Calculated properties

Compound	Space group	System	Method	Remark	max. power factor/τ (Seebeck magnitude ≥ 100 μV/K, T = 300 K) [×10¹⁰ W/(m K² s)]	max. power factor/τ (Seebeck magnitude ≥ 100 μV/K, T = 600 K) [×10¹⁰ W/(m K² s)]
CaSrSi	Pnma	electrons	r²SCAN + SOC	The undoped crystal's own electrons and holes change the coefficient by 10 μV/K or more up to 10¹⁹ per cm³ at 900 K, and the second set's often at heavier doping and lower temperature too. Those values hang on the gap, and on giving electrons and holes the same relaxation time. r2SCAN usually makes a gap too narrow	3.2	11